DFT results

Calculations on Sr2CrPaS6 (P21/c) (at 300 K) with r2SCAN yield a phonon frequency at which cumulative κ_lat reaches 50% of the total of 39 cm-1 and a phonon frequency at which cumulative κ_lat reaches 90% of the total of 106 cm-1.

With HSE06, we obtain for C on Hf's site in amorphous HfO2 (mean over sites) (remark: this method missed its lab check; a learned potential made the glass; only 1 of 6 sites gave a value) an ε_vert(0→-1) − E_VBM of 5.44 eV and a vertical defect level below Ec, charge state 0 to -1 of 0.20 eV.